Simulation summary

Bi (I4/mmm) was studied in optB88-vdW (remark: doubtful), where its unit-cell volume equals 64.60 Å³ and its number of atoms in the cell equals 2.
Within GGA-PBEsol, FeAuNi2 (R-3m) is found to have a volume of the conventional unit cell (hexagonal axes, Z = 3) of 151.1 Å³.
TiNiPt2 intermetallic (I4/mmm) was studied in r²SCAN, where its cell volume (8 atoms) equals 111.8 Å³.
Within HSE, IrVO4 (iridium vanadium oxide) (I4_1md) is found to have a conventional cell volume of 243.4 Å³ and a number of formula units Z of 4.
KCuZrS3 (potassium copper zirconium sulfide) (Cmcm) was studied in GGA-PBE, where its cell volume (24 atoms) equals 530.6 Å³.
AgHg2InSe4 (silver mercury indium selenide) (I-42m) was studied in B3PW91, where its unit cell volume equals 467.7 Å³ and its number of formula units Z equals 2.
Within HSE, Zr8CuRuRh2 intermetallic (I4/mmm) is found to have a volume of the conventional unit cell of 458.9 Å³ and a number of atoms in the cell of 24.
Ir3VO6 (iridium vanadium oxide) (R3) was studied in GGA-PBEsol, where its unit cell volume (hexagonal axes, Z = 3) equals 318.4 Å³ and its volume per atom equals 10.61 Å³.
Within HSE, NaRbK2OI2 (I4mm) is found to have a conventional cell volume (14 atoms) of 490.3 Å³ and a volume per atom of 35.02 Å³.
NdMn2Si2 (neodymium manganese silicide) (I4/mmm) was studied in PET-OMat-S (machine-learned potential), where its unit-cell volume equals 164.6 Å³ and its number of formula units Z equals 2.
CoTaTe4 (cobalt tantalum telluride) (Pmn2_1) was studied in r²SCAN+rVV10, where its conventional cell volume (24 atoms) equals 612.5 Å³.
Hg2Al3InSe8 (mercury aluminum indium selenide) (C2) was studied in GGA-PBEsol, where its unit cell volume equals 726.5 Å³ and its number of formula units Z equals 2.
Within PBE+U, GdBSiO5 (P3_121) is found to have a volume of the unit cell of 263.8 Å³, a number of atoms in the cell of 24 and a volume per atom of 10.99 Å³.
WRh2Cu intermetallic (I4/mmm) was studied in PET-OMAD-S (machine-learned potential), where its unit cell volume (8 atoms) equals 107.6 Å³.
Within TPSS, KTl2NbSe4 (potassium thallium niobium selenide) (I-42m) is found to have a cell volume V (Z = 2) of 514.3 Å³.
Al7As4Sb3 (R3) was studied in r²SCAN, where its cell volume (hexagonal axes) equals 1072 Å³, its number of formula units Z equals 3 and its volume per atom equals 25.51 Å³.
V5S8 (vanadium sulfide) (C2/m) was studied in r²SCAN, where its cell volume V equals 452.1 Å³ and its number of atoms in the cell equals 26.
Within PET-OMat-S (machine-learned potential), Fe4Al3Ge (iron aluminum germanide) (P4/mmm) is found to have a cell volume of 94.97 Å³ and a number of atoms in the cell of 8.
Within SCAN, cubic perovskite AgZnF3 is found to have a unit-cell volume (5 atoms) of 62.45 Å³ and a volume per atom of 12.49 Å³.
Within r²SCAN, Cd2LuSbO6 (C2/m) is found to have a unit cell volume (Z = 2) of 255.6 Å³.
Within PET-OMat-S (machine-learned potential), Li2CaSe2 (lithium calcium selenide) (P-3m1) is found to have a cell volume of 107.0 Å³, a number of atoms in the cell of 5 and a volume per atom of 21.41 Å³.
MoP (molybdenum phosphide) (P-6m2) was studied in MS1, where its unit cell volume (Z = 1) equals 28.68 Å³.
Within PET-OMAD-S (machine-learned potential), TiMo (Cmm2) is found to have a unit cell volume of 187.3 Å³, a number of formula units Z of 6 and a volume per atom of 15.61 Å³.
Within r²SCAN, TiPSe (Immm) is found to have a unit cell volume of 199.8 Å³, a number of atoms in the cell of 12 and a volume per atom of 16.65 Å³.
Within r²SCAN+rVV10, PbGeTe2 (R3m) is found to have a unit cell volume (hexagonal axes) of 1469 Å³ and a number of atoms in the cell of 48.
Within r²SCAN+U, AlUTiO6 (aluminum uranium titanium oxide) (P-31c) is found to have a unit-cell volume of 201.8 Å³ and a number of atoms in the cell of 18.
ordered LiSrBr0.5Cl2.5 (P1) was studied in r²SCAN, where its unit cell volume (10 atoms) equals 257.8 Å³.
hcp Ag (P63/mmc) was studied in PET-OMat-S (machine-learned potential), where its cell volume V equals 35.70 Å³ and its number of atoms in the cell equals 2.
NaBa4Bi3O (I4/mcm) was studied in GGA-PBEsol, where its volume of the conventional unit cell (36 atoms) equals 1286 Å³.
Within GGA-PBEsol, MgNi2H3 (magnesium nickel hydride) (Cmce) is found to have a unit cell volume of 180.8 Å³ and a number of formula units Z of 4.
Within r²SCAN, Ca3Cu7Al2 (R-3m) is found to have a unit-cell volume (hexagonal axes, Z = 3) of 594.7 Å³.
NaZrSe2 (sodium zirconium selenide) (R-3m) was studied in r²SCAN+rVV10, where its unit-cell volume (hexagonal axes) equals 266.5 Å³ and its number of atoms in the cell equals 12.